MACE-MPA-0 (machine-learned potential) predicts that cubic Cs2AgGaF6 [Fm-3m] has a volume of the conventional unit cell of 726.8 Å³ and a number of formula units Z of 4.
HSE06 predicts that Ta3NbAu8 [Immm] has a volume of the conventional unit cell of 409.9 Å³, a number of formula units Z of 2 and a volume per atom of 17.08 Å³.
WC gives Al5P4As [Imm2] a volume of the conventional unit cell of 423.5 Å³ and a number of formula units Z of 2.
r2SCAN gives hexagonal LiCu3 [P6_3/mmc] a volume of the conventional unit cell of 277.4 Å³, a number of atoms in the cell of 24 and a volume per atom of 11.56 Å³.